Computed values

Crystal, Space group, Case, Functional, Remark, Magnetization M [μ_B/atom]
LiCaAlF6, P-31c, -, DFT (PBE), -, 0.00
monoclinic N2Se3Tb4, C2/m, -, r²SCAN+rVV10, 4f moments left out, 0.00
tetragonal Cu2FeGeSe4, I-42m, on the lattice of Cu2FeSnSe4, DFT (PBEsol), -, 0.00
tetragonal Br2CsF2Tl, P4/mmm, -, r2SCAN meta-GGA, -, 0.00
tetragonal Co4Li2O5, I-4m2, -, r2SCAN meta-GGA, -, 0.00
V4Se4S5I4, P4/nmm, -, r²SCAN+rVV10, -, 0.00
cubic Cs2F6HgMg, Fm-3m, -, HSE06 hybrid DFT, -, 0.00
Ac2Cu, R-3m, -, DFT (PBE), -, 0.00